Simulation summary

compound & space group & theory & result & experimental value \\
\hline
trigonal Ra₃MgTaNbO₉ & P3m1 & r2SCAN meta-GGA & effective mass of electrons in the (001) plane 1.1 m_0; c-axis electron effective mass 1.8 m_0 & - \\
corundum-type In2O3 & R-3c & r2SCAN meta-GGA & effective mass of electrons in the (001) plane 0.20 m_0; c-axis electron effective mass 0.20 m_0 & In2O3 (Ia-3): electron mass 0.3 m_e (crystalline) \\
tetragonal SrPbTe₂ & P4/mmm & r2SCAN+rVV10 & effective mass of electrons in the (001) plane 0.13 m_0; c-axis electron effective mass 0.67 m_0 & - \\
orthorhombic Sr₂ZnBiSb & Cmc2₁ & r2SCAN+rVV10 & effective electron mass in the a direction 0.14 m_0; c-axis electron effective mass 0.29 m_0; electron effective mass me* along the b direction 0.41 m_0 & - \\
tetragonal Tl₂PdF₅ & P4/mmm & r2SCAN meta-GGA & effective mass of electrons in the (001) plane 1.4 m_0; c-axis electron effective mass 1.2 m_0 & - \\
monoclinic Na₂CaPuBr₈ & P2/m & r2SCAN+rVV10 & me* along [101] 3.4 m_0 & - \\
orthorhombic Ca₂NpO₄ & Pbam & r2SCAN meta-GGA & c-axis electron effective mass 3.0 m_0; effective electron mass in the a direction 7.7 m_0; electron effective mass me* along the b direction 28 m_0 & - \\
trigonal GdTbO₂S & P3m1 & r2SCAN meta-GGA & effective mass of electrons in the (001) plane 0.83 m_0; c-axis electron effective mass 1.0 m_0 & - \\
tetragonal LiNd₅S₈ & I4̄ & r2SCAN meta-GGA & effective mass of electrons in the (001) plane 0.59 m_0; c-axis electron effective mass 0.82 m_0 & - \\
NaTl2AlBr6 & P-3m1 & r2SCAN+rVV10 & effective mass of electrons in the (001) plane 0.53 m_0; c-axis electron effective mass 1.2 m_0 & - \\
monoclinic Sr₃BiGaO₆ & P2₁/c & r2SCAN meta-GGA & effective electron mass at 2° to the a direction 0.35 m_0; electron effective mass at 2° from the normal to the ab plane 6.2 m_0 & - \\